Calculated properties

At the r²SCAN level, Dy3OsSi3 [#12] shows a modulus of rigidity of 73 GPa and a Young's modulus of elasticity of 179 GPa.